Calculated properties

With DFT-LDA, we obtain for hcp Pb (P6₃/mmc) a volume of the conventional unit cell (2 atoms) of 58.31 Å³.

Calculations on Cd₄Se₃Te (Pmm2) with GGA-PBE yield a volume of the conventional unit cell of 250.7 Å³, a number of formula units Z of 1 and a volume per atom of 31.33 Å³.

Calculations on YNiAuZn (R3m) with GGA-PBEsol yield a volume of the conventional unit cell (hexagonal axes) of 214.0 Å³ and a number of formula units Z of 3.

With PET-MAD-S 1.6 (machine-learned potential), we obtain for VW₂MoSi₈ (P2/m) a volume of the conventional unit cell (12 atoms) of 157.1 Å³.

Calculations on K₂Au₁₅Pb₂ (R3̄m) with r2SCAN meta-GGA yield a volume of the conventional unit cell (hexagonal axes, 57 atoms) of 1196 Å³ and a volume per atom of 20.99 Å³.

Calculations on CsGeBrI₂ (Cm) with GGA-PBE yield a volume of the conventional unit cell of 454.3 Å³ and a number of atoms in the cell of 10.

Calculations on ScGa₂N₃ (Imm2) with GGA-PBEsol yield a volume of the conventional unit cell (Z = 2) of 147.5 Å³ and a volume per atom of 12.29 Å³.

Calculations on Pd₂As₂O₇ (C2/m) with r2SCAN meta-GGA yield a volume of the conventional unit cell of 311.3 Å³ and a number of formula units Z of 2.

Calculations on Pd₈Ge₂Bi (C2/m) with GGA-PBEsol yield a volume of the conventional unit cell of 345.0 Å³ and a number of atoms in the cell of 22.

With PET-OMat-S (machine-learned potential), we obtain for LiAg₂ (P3̄m1) a volume of the conventional unit cell of 50.66 Å³, a number of formula units Z of 1 and a volume per atom of 16.89 Å³.

With PBE+D3(BJ), we obtain for PVSe₂Te₂ (P2/m) a volume of the conventional unit cell (Z = 1) of 134.4 Å³.

Calculations on PdAgSn₄ (P4/mmm) with r2SCAN meta-GGA yield a volume of the conventional unit cell (6 atoms) of 144.4 Å³.

Calculations on MgHgS2 (R-3m) with PET-MAD-S 1.6+D3(BJ) (machine-learned potential) yield a volume of the conventional unit cell (hexagonal axes) of 283.3 Å³ and a number of atoms in the cell of 12.

With rigid-ion Morse (force field), we obtain for GeSiO4 (P21/c) a volume of the conventional unit cell of 106.5 Å³, a number of formula units Z of 2 and a volume per atom of 8.877 Å³.

Calculations on Ge₂NbAsTe₅ (P3m1) with rev-vdW-DF2 yield a volume of the conventional unit cell of 241.7 Å³ and a number of atoms in the cell of 9.

Calculations on Ba₂LaAu (P4mm) with r2SCAN meta-GGA yield a volume of the conventional unit cell (4 atoms) of 171.3 Å³.

With PET-OMAD-S (machine-learned potential), we obtain for ordered Hf₀.₅Ti₀.₅O₂ (P4̄m2) a volume of the conventional unit cell of 61.69 Å³, a number of atoms in the cell of 6 and a volume per atom of 10.28 Å³.

Calculations on ordered AlP₀.₅As₀.₅ (P3m1) with MACE-MPA-0 (machine-learned potential) yield a volume of the conventional unit cell of 88.24 Å³ and a number of atoms in the cell of 4.

With HSE12s, we obtain for MgIn₂Sc₃Cu₆ (Immm) a volume of the conventional unit cell (Z = 2) of 398.1 Å³.

With r2SCAN+rVV10, we obtain for Ba₂Hg₃Sb₂ (C2/m) a volume of the conventional unit cell of 439.6 Å³, a number of formula units Z of 2 and a volume per atom of 31.40 Å³.

Calculations on V₂Co₃Al (Cmmm) with r2SCAN meta-GGA yield a volume of the conventional unit cell of 142.2 Å³, a number of formula units Z of 2 and a volume per atom of 11.85 Å³.

With SOGGA, we obtain for triclinic CuWO4 (P-1) a volume of the conventional unit cell (Z = 2) of 131.2 Å³.

Calculations on BaMgGe (P2₁3) with r2SCAN+D3(BJ)-ATM yield a volume of the conventional unit cell of 377.1 Å³, a number of formula units Z of 4 and a volume per atom of 31.43 Å³.

Calculations on Cs2UBr5F (Cm) with r2SCAN+U yield a volume of the conventional unit cell of 691.9 Å³ and a number of formula units Z of 2.